| Formula | Space group | Method | Nearest neighbours (Er–Te) [Å] | Nearest neighbours (Pm–Te) [Å] | Nearest neighbours (Na–Te) [Å] |
|---|---|---|---|---|---|
| Na2PmErTe4 | P2/m | r2SCAN+rVV10 | 3.07 | 3.14 | 3.18 |